Crystal & Space group & Method & Remark & Result \\
\hline
tetragonal Al8Fe4Mg & I4/mmm, tetragonal & DFT-r2SCAN & - & unit cell volume (Z = 2) 346.8 Å³; volume per atom 13.34 Å³ \\
monoclinic cesium hexachlorotungstate(V) & C2/c, monoclinic & DFT-PBE & - & cell volume 1043 Å³; number of atoms in the cell 32; volume per atom 32.59 Å³ \\
Mg3ZnO4 & Pmmm & DFT-r2SCAN & - & unit cell volume (8 atoms) 74.99 Å³ \\
orthorhombic Zr2SiN4 & Pnma, orthorhombic & DFT-r2SCAN & - & cell volume V (28 atoms) 323.7 Å³ \\
Ta2RuRhGaAl & Amm2 & BEEF-vdW & - & unit cell volume 186.3 Å³; number of atoms in the cell 12 \\
tetragonal Zr3Mg & P4/mmm, tetragonal & DFT-r2SCAN & - & conventional cell volume 92.68 Å³; number of formula units Z 1 \\
wurtzite zinc telluride & P6_3mc, hexagonal & bond-order (force field) & - & cell volume (4 atoms) 109.7 Å³ \\
KTaMo2Se6 & P-62m & r2SCAN+rVV10 & - & unit cell volume 250.8 Å³; number of formula units Z 1 \\
NbMnSi & P-62m & DFT-PBEsol & - & unit-cell volume 120.5 Å³; number of atoms in the cell 9 \\
tetragonal MgCdTe2 & I-42d, tetragonal & DFT-PBEsol & - & unit-cell volume (16 atoms) 537.8 Å³; volume per atom 33.61 Å³ \\
monoclinic Rb4HCl2Br & P2/m, monoclinic & PET-OMAD-S (machine-learned potential) & - & conventional cell volume (8 atoms) 279.0 Å³; volume per atom 34.87 Å³ \\
rhombohedral Ag3LuBr6 & R-3, rhombohedral & r2SCAN+rVV10 & - & cell volume (hexagonal axes, 30 atoms) 820.5 Å³ \\
hexagonal calcium telluride & P6_3/mmc, hexagonal & MACE-MPA-0 (machine-learned potential) & - & cell volume V 160.6 Å³; number of formula units Z 2 \\
h-BN-type zinc oxide & P6_3/mmc, hexagonal & DFT-PBEsol & - & unit cell volume (Z = 2) 45.19 Å³; volume per atom 11.30 Å³ \\
HfZr2CoNi2Al3 & Amm2 & SevenNet-0 (machine-learned potential) & doubtful: it relaxed to a cell whose proportions differ from the given one's by over 8% & unit cell volume (Z = 2) 285.9 Å³ \\
rhombohedral Cd5S2Se3 & R-3m, rhombohedral & DFT (LDA) & - & unit-cell volume (hexagonal axes) 627.5 Å³; number of atoms in the cell 30 \\